DFT results

## BaPt(AsO$_{4}$)$_{2}$ (P$\bar{3}$, no. 147)
DFT (r2SCAN) results
unit-cell volume: 168.2 Å³
number of formula units Z: 1

## Li$_{5}$Mn$_{4}$O$_{10}$ (P1, no. 1)
r2SCAN+U results
unit-cell volume (19 atoms): 167.6 Å³

## CsRbZrF$_{6}$ (P$\bar{3}$m1, no. 164)
DFT (PBEsol) results
unit-cell volume (Z = 2): 329.5 Å³

## CuAgSe$_{4}$O$_{10}$ (P$\bar{1}$, no. 2)
HSE06+D3(BJ) results
unit-cell volume: 229.8 Å³
number of formula units Z: 1

## BaCuP (P6$_{3}$/mmc, no. 194)
SevenNet-l3i5 (machine-learned potential) results
unit-cell volume (6 atoms): 142.6 Å³

## RbCuCl$_{4}$ (C2/c, no. 15)
DFT (r2SCAN) results
unit-cell volume: 653.5 Å³
number of atoms in the cell: 24
volume per atom: 27.23 Å³

## MoAlB MAB phase (Cmcm, no. 63)
DFT-LDA results
unit-cell volume (Z = 4): 135.6 Å³

## MgIn$_{2}$GeO$_{6}$ (R$\bar{3}$, no. 148)
DFT (PBEsol) results
unit-cell volume (hexagonal axes, Z = 3): 329.6 Å³